- DyCrO3 (Pnma, for Dy, 1.5 K): ordered moment (measured) 9.6 μB
- Cr (Im-3m, bcc, for Cr, 0 K): ordered moment (measured) 0.4 μB
- MnAs (P63/mmc, powder, NiAs type, magnetic form factor extrapolated to zero scattering vector, for Mn, 130 K): ordered moment (measured) 3.5 μB
- NpFe2Ge2 (I4/mmm, ThCr2Si2 type, for Np): ordered moment (measured) 0.9 μB
- Mn4N (corner site, approximate, for Mn): ordered moment (measured) 4 μB
- GdCo11.5Fe0.5B6 (R-3m, for Gd, 4 K): ordered moment (measured) 6.9 μB
- MnCrF5 (for Cr, along [001]): ordered moment (measured) 2.5 μB
- BaCoO3 (hexagonal perovskite, amplitude-modulated structure, larger moment, parallel to c, for Co, along c): ordered moment (measured) 0.53 μB